Simulation summary

Ta3Nb5Pt2 in Amm2 by DFT-LDA => unit cell volume 332.9 Å³, number of formula units Z 2
TiZr3Pd2 in P4mm by r²SCAN-L => unit cell volume 115.1 Å³, number of atoms in the cell 6
ErIr₂Si₂ in I4/mmm, #139 by GGA-PBEsol => unit cell volume 161.5 Å³, number of formula units Z 2, volume per atom 16.15 Å³
C in Fd-3m, #227 by SevenNet-0 (machine-learned potential) => unit cell volume (8 atoms) 45.55 Å³, volume per atom 5.693 Å³
Tl in P6₃/mmc, #194 by r²SCAN => unit cell volume (2 atoms) 60.20 Å³
Mg₄Pd₃CuGeSb₃ in R3m, #160 by r²SCAN+rVV10 => unit cell volume (hexagonal axes, Z = 3) 708.8 Å³
bcc Fe in Im-3m, #229 by r²SCAN+rVV10 => unit cell volume (2 atoms) 23.24 Å³
Ta₄Au in Fmmm, #69 by EAM (force field) (remark: doubtful: it relaxed to a cell whose proportions differ from the given one's by over 8%) => unit cell volume (Z = 4) 363.8 Å³
CsCl-type TiCo by r²SCAN => unit cell volume (2 atoms) 26.68 Å³
Nb₃Co₃Al₂ in R32, #155 by N12 => unit cell volume (hexagonal axes) 335.2 Å³, number of formula units Z 3, volume per atom 13.96 Å³
VGaRu₂ in P4/mmm, #123 by GGA-PBEsol => unit cell volume (4 atoms) 52.72 Å³
HfGeAs₂ in R-3m, #166 by r²SCAN+rVV10 => unit cell volume (hexagonal axes) 244.9 Å³, number of formula units Z 3, volume per atom 20.41 Å³
AcNi₅ in P6/mmm, #191 by r²SCAN => unit cell volume 87.42 Å³, number of atoms in the cell 6
CsKMgSe₂ in P-4m2, #115 by MACE-MPA-0 (machine-learned potential) => unit cell volume 179.8 Å³, number of formula units Z 1, volume per atom 35.96 Å³
Hg2Be3Se3 in Pmm2 by r²SCAN+rVV10 => unit cell volume 490.1 Å³, number of formula units Z 3, volume per atom 20.42 Å³
Pb₂CGe in R3m, #160 by GGA-PBEsol => unit cell volume (hexagonal axes, Z = 3) 296.4 Å³
Zn₃SiS₂F₆ in P-3m1, #164 by HSE06+D3 => unit cell volume 195.0 Å³, number of formula units Z 1
TaSn₂Te₆ in P-3m1, #164 by PBE+D3(BJ) => unit cell volume 258.6 Å³, number of atoms in the cell 9, volume per atom 28.74 Å³
LaRh2ZnIn2 in Cccm by r²SCAN => unit cell volume 487.1 Å³, number of formula units Z 4
Co₂Cu₂Al in I4/mmm, #139 by EAM (force field) => unit cell volume (10 atoms) 124.2 Å³
LiHfPd in P4/nmm, #129 by r²SCAN => unit cell volume 102.4 Å³, number of atoms in the cell 6, volume per atom 17.06 Å³
AgInBi₂ in P-6m2, #187 by GGA-PBEsol => unit cell volume 222.0 Å³, number of formula units Z 2, volume per atom 27.75 Å³
Sr₂PdPtSn₆ in Amm2, #38 by HSE => unit cell volume 523.8 Å³, number of atoms in the cell 20, volume per atom 26.19 Å³
Hf₂Si₂PBr in P4mm, #99 by PET-OMAD-S (machine-learned potential) => unit cell volume 103.1 Å³, number of atoms in the cell 6, volume per atom 17.19 Å³